Computed values

crystal	space group	system	functional	remark	result
EuZn(OH)4·H2O	P-1	-	r2SCAN	-	mean atomic volume 9.9 Å3/atom
delafossite CuCoO2	-	-	HSE06	doubtful: it includes the strain energy of another functional's geometry	ΔHf -1.14 eV per atom
Cd6InSb4I3	R3	temperature: 300	Boltzmann equation in PET-OMAD, on a structure that the potential relaxed and DFT didn't	-	κC/(κP + κC) at 300 K (phonon BTE, ML potential) 16.54 %; proportion of heat-carrying phonon scattering due to 4-phonon interactions at 300 K (Peierls-Boltzmann equation, machine-learning force field) 27.9 %; thermal-conductivity-weighted median phonon mean free path at 300 K from the BTE with a machine-learning interatomic potential 46.9 nm; lattice thermal conductivity κa at 300 K (Boltzmann transport, ML potential) 0.77 W/m-K; b-axis lattice thermal conductivity at 300 K (machine-learned interatomic potential, phonon BTE) 0.77 W/m-K; c-axis lattice thermal conductivity at 300 K from the Boltzmann transport equation with a machine-learned potential 0.73 W/m-K
Y4RhPt3	Pmm2	-	r2SCAN	-	interband imaginary permittivity ε″ at 0.5 eV 35; interband imaginary permittivity ε″ at 0.75 eV 26; interband imaginary permittivity ε″ at 1 eV 18; interband imaginary permittivity ε″ at 1.25 eV 19; interband imaginary permittivity ε″ at 1.5 eV 21; interband imaginary permittivity ε″ at 2 eV 18
NiSb(PO4)2	P21/m	-	r2SCAN+U	-	Vzz at the Ni nucleus -9.82 ×10²¹ V/m²; EFG asymmetry parameter η at the Ni site 0.04; absolute value of the nuclear quadrupole coupling constant of nickel 38.5 MHz; highest ν_NQR(Ni) 19.2 MHz; Vzz at the Sb nucleus -4.67 ×10²¹ V/m²; EFG asymmetry parameter η at the Sb site 0.07
MgZn3S4	P-43m	Zn on the S site	HSE06	-	acceptor ionization energy (0/−1) 3.21 eV; (0/−1) acceptor level below the conduction band 0.36 eV
Nb2Sn	I4/mmm	-	r2SCAN	-	ρ (I ∥ a) at 300 K 25 μΩ-cm; ρ (I ∥ c) at 300 K 20 μΩ-cm
PbHgSSe	P2/m	-	PBEsol	-	D(E) averaged from about 0.2 eV below to about 0.2 eV above EF 0.246 states/eV per atom